We ran r2SCAN meta-GGA on CaMg2As2 in P-3m1 and found that its average ħω_LO is 33 meV.

When alpha-silver metavanadate in C2/c is calculated with r2SCAN meta-GGA, the average ħω_LO is 45 meV.

We ran r2SCAN+rVV10 and r2SCAN on TlErSe2 in R-3m and found that its average ħω_LO is 20 meV.

We ran r2SCAN meta-GGA on double perovskite Ba2MgMoO6 and found that its average ħω_LO is 69 meV.

When ZnCo2Se4 in Fd-3m is calculated with r2SCAN meta-GGA, the average ħω_LO is 20 meV.

When BiSc2TaO8 in Cmmm is calculated with r2SCAN meta-GGA, the average ħω_LO is 71 meV.

When MgSeF6 in P21/c is calculated with r2SCAN meta-GGA, the average ħω_LO is 68 meV.

When NaCuSe in P4/nmm is calculated with r2SCAN meta-GGA, the average ħω_LO is 21 meV.

When SrLaSbTe in R3m is calculated with r2SCAN+rVV10 and r2SCAN, the average ħω_LO is 20 meV.

We ran r2SCAN meta-GGA on CuGa2AsS2 in I-4m2 and found that its average ħω_LO is 37 meV.

We ran r2SCAN meta-GGA on Ba3Ca2Ge2N6 in C2/c and found that its average ħω_LO is 44 meV.

We ran r2SCAN+rVV10 and r2SCAN on Ba2HfSe3S in Immm and found that its average ħω_LO is 25 meV.